Computed values

Tl3ScSi2Te6 (P-31c), temperature: 600, bands: hse06, carriers: electrons, doping: 19
functional: strained cells' levels (r²SCAN, without spin-orbit coupling)
conduction-band deformation potential: 0.7 eV

cobalt monogermanide (Pnma, No. 62)
functional: DFT-r2SCAN
volume: 13.1 Å^3/atom

TiV2SiC4 (Pmm2, No. 25)
functional: DFT (LDA)
volume: 11.1 Å^3/atom

La3CO2 (P-3m1, No. 164)
functional: DFT-r2SCAN
2p orbital population per O atom (occupied states): 4.8
occupied O 2p band center relative to the Fermi level: -4.88 eV

Pd2Si on GaSb(001)
functional: r²SCAN with HSE06 band edges
remark: this method failed a lab check: a barrier's change between two contacts on one III–V crystal; this method failed a lab check: a barrier's change between two nitrides or other such compounds on Si or Ge
electron injection barrier: 0.35 eV
hole injection barrier: 0.18 eV

Sc2TeSe (P-6m2)
functional: PET-OMAD-S (machine-learned potential)
formation energy from the elements: -1.43 eV per atom

Zn0.5Cd0.5Se/Cd0.375Mg0.625S0.3125Se0.6875 heterostructure on InP(001)
functional: HSE06 + SOC
conduction band offset ΔEc (positive if lower in the first layer): 0.405 eV
valence band offset ΔEv (positive if lower in the second layer): 0.599 eV
theoretical band gap Eg of the first layer: 1.75 eV
theoretical band gap Eg of the second layer: 2.75 eV

In3GaTeSe3 (Pm, No. 6)
functional: DFT-r2SCAN
average distance from Se to its 3 nearest neighbors: 2.626 Å

Cu2NpO4 (C2/m, No. 12)
functional: DFT-r2SCAN
magnetization: 0.13 T
spin polarization P at the Fermi energy: 100 %

amorphous Si59Y41 oxynitride with 29% N
functional: DFT-HSE06
remark: a learned potential made the glass
theoretical gap with tail states: 4.339 eV

ZnAlAsS (R3m, No. 160), V_S center
functional: DD-RSH-CAM
remark: further charges may be stable
(2+/0) charge transition level above the VBM: 0.97 eV
(2+/0) charge transition level below the CBM: 1.67 eV
(0/2-) charge transition level above the VBM: 2.19 eV
(0/2-) charge transition level below the CBM: 0.46 eV

SiGe (110)/Ba3As2O8 (01-12) interface
functional: r²SCAN+rVV10 with HSE06 band edges
valence band offset ΔEv (positive if lower in the substrate): 2.92 eV
conduction band offset ΔEc (positive if lower in the substrate): -2.34 eV

Zr3AuIn2 (P4/mmm), (100) surface, ending in 3 Zr over AuIn2
functional: DFT-r2SCAN
WF: 3.31 eV

cubic Y2O3 (Ia-3), Si on Y's site next to interstitial H
functional: DFT-r2SCAN
metastable (2+/+) charge transition level above the VBM: 3.82 eV
metastable (+/0) charge transition level above the VBM: 1.71 eV
metastable acceptor ionization energy (0/-): 4.41 eV

ordered Mg0.5Cd0.5Se (P-4m2, No. 115), (112) slab
functional: r²SCAN+rVV10
valence band maximum below the vacuum level: 6.29 eV

ZrTi2Ni4Sb4 (I-42m, No. 121)
functional: r²SCAN shifted to the HSE06 gap
refractive index at 589 nm (E ⊥ c): 4.97
index of refraction along c at a wavelength of 589 nm: 4.73